Q: What does DFT-r2SCAN give for Pt3NaH4 [Pm-3n, No. 223]?
A: The cell volume is 153.3 Å³ and the number of atoms in the cell is 16.

Q: What does PBE0 give for ordered Cd0.5Hg0.5Se0.5Te0.5 [R3m, No. 160]?
A: The cell volume (hexagonal axes, 12 atoms) is 386.5 Å³.

Q: What does DFT-PBE give for GaScN2 [P3m1]?
A: The cell volume is 52.91 Å³ and the number of atoms in the cell is 4.

Q: What does DFT-r2SCAN give for Na4C4As [P-3m1, No. 164]?
A: The cell volume (Z = 2) is 357.7 Å³.

Task: estimate the MACE-MPA-0 (machine-learned potential) result for ordered Mg0.5Hg0.5Se [Cm, No. 8].
Answer: cell volume 464.8 Å³ and number of atoms in the cell 16

Task: estimate the r2SCAN+rVV10 result for C49 zirconium disilicide.
Answer: cell volume 199.8 Å³ and number of atoms in the cell 12

Q: What does r2SCAN+rVV10 give for Li2TiF6 (lithium hexafluorotitanate) [P-31m, No. 162]?
A: The cell volume is 88.95 Å³ and the number of formula units Z is 1.

Task: estimate the DFT-r2SCAN result for Pd2LaSbP [P4/nmm, No. 129].
Answer: cell volume 205.3 Å³ and number of formula units Z 2

Q: What does DFT-PBEsol give for Co3LiO6 [C2/m, No. 12]?
A: The cell volume (20 atoms) is 193.7 Å³ and the volume per atom is 9.683 Å³.

Task: estimate the SevenNet-l3i5 (machine-learned potential) result for Si2CGe [R3m, No. 160].
Answer: cell volume (hexagonal axes) 181.7 Å³ and number of formula units Z 3

Q: What does revTPSS give for hexagonal titanium diboride?
A: The cell volume is 25.20 Å³ and the number of formula units Z is 1.

Q: What does r2SCAN+rVV10 give for MgZnAs4 [F222]?
A: The cell volume is 537.1 Å³, the number of formula units Z is 4 and the volume per atom is 22.38 Å³.

Task: estimate the DFT-PBEsol result for CuGePO [R3m, No. 160].
Answer: cell volume (hexagonal axes, 12 atoms) 185.7 Å³ and volume per atom 15.47 Å³

Task: estimate the MACE-MPA-0 (machine-learned potential) result for TiNiCuCd [P4mm].
Answer: cell volume 60.26 Å³ and number of atoms in the cell 4

Task: estimate the PET-OMat-S (machine-learned potential) result for Pt4GeSi3 [Pm].
Answer: cell volume 125.6 Å³, number of formula units Z 1 and volume per atom 15.70 Å³

Task: estimate the PET-OMat-S (machine-learned potential) result for InNiCoMg [F-43m, No. 216].
Answer: cell volume 232.6 Å³, number of atoms in the cell 16 and volume per atom 14.54 Å³

Task: estimate the r2SCAN+U result for Co5F14 [P-1, No. 2].
Answer: cell volume 241.9 Å³ and number of atoms in the cell 19

Task: estimate the GFN1-xTB (tight binding) result for ZnAg9 [P4/m, No. 83].
Answer: cell volume (10 atoms) 188.9 Å³

Q: What does HSEsol give for Ba(SCN)2 (barium thiocyanate) [C2/c, No. 15]?
A: The cell volume is 592.8 Å³ and the number of atoms in the cell is 28.

Q: What does PET-OMat-S (machine-learned potential) give for Al2BP3 [I-4m2, No. 119]?
A: The cell volume is 211.0 Å³ and the number of formula units Z is 2.

Task: estimate the PBE+D3(BJ) result for VBiS4 [P-6m2, No. 187].
Answer: cell volume (Z = 1) 120.4 Å³ and volume per atom 20.06 Å³

Q: What does DFT-r2SCAN give for CeNa6O5 [I4mm, No. 107]?
A: The cell volume is 339.4 Å³, the number of formula units Z is 2 and the volume per atom is 14.14 Å³.

Task: estimate the DFT-PBE result for LaCuOS (lanthanum copper oxysulfide) [P4/nmm, No. 129].
Answer: cell volume 136.6 Å³ and number of formula units Z 2

Task: estimate the r2SCAN+U result for VCoO4 [Cc, No. 9].
Answer: cell volume 223.9 Å³, number of formula units Z 4 and volume per atom 9.330 Å³